manganese indium chloride (Mn₃In₂Cl₈) [C2/m]; r2SCAN+U+rVV10; formation energy -1.40 eV per atom
scandium platinum germanide (Sc₂PtGe₂) [P4/mbm]; DFT-r2SCAN; formation energy -1.01 eV per atom